With r2SCAN meta-GGA, we obtain for tetragonal Zr2NiRuSb2 (I-42d, No. 122) an elastic stiffness constant C11 of 248 GPa, an elastic stiffness constant C12 of 88.6 GPa, an elastic stiffness constant C13 of 88.6 GPa, an elastic stiffness constant C33 of 247 GPa, an elastic stiffness constant C44 of 69.5 GPa and an elastic stiffness constant C66 of 68.9 GPa.
Calculations on monoclinic RhSe4 (P2_1/c, No. 14) with r²SCAN+rVV10 yield an elastic stiffness constant C11 of 43.1 GPa, an elastic stiffness constant C12 of 17.3 GPa, an elastic stiffness constant C13 of 14.8 GPa, an elastic stiffness constant C22 of 105 GPa, an elastic stiffness constant C23 of 35.7 GPa and an elastic stiffness constant C33 of 110 GPa.
With r2SCAN meta-GGA, we obtain for CsGd(SO4)2 (P-3) an elastic stiffness constant C15 of -0.9 GPa.
With r2SCAN meta-GGA, we obtain for CuAuGe (P4/nmm) an elastic stiffness constant C11 of 128 GPa, an elastic stiffness constant C12 of 99.4 GPa, an elastic stiffness constant C13 of 95.5 GPa, an elastic stiffness constant C33 of 193 GPa, an elastic stiffness constant C44 of 10.3 GPa and an elastic stiffness constant C66 of 24.6 GPa.